DFT results

## Dy3Co3Zn (Cmcm), (021) surface
r²SCAN results
non-dissociative NH3 adsorption energy with the r2SCAN functional: -0.98 eV

## tetragonal TiNbN2 (P4/mmm), (110) facet
r²SCAN results
non-dissociative NH3 adsorption energy with the r2SCAN functional: -0.91 eV

## tetragonal GdMn2Ge2 (I4/mmm), (103) facet
r²SCAN results
non-dissociative NH3 adsorption energy with the r2SCAN functional: -1.01 eV